DFT results

When Ba4MgIr3O12 in R-3m is calculated with HSE06, the sizes of the largest moments within atomic spheres (Ir) is 0.92 μB and the sizes of the largest moments within atomic spheres (O) is 0.19 μB.